r2SCAN run on Lu2Ni17 [P63/mmc] finished: unit-cell volume (38 atoms) = 456.8 Å³, volume per atom = 12.02 Å³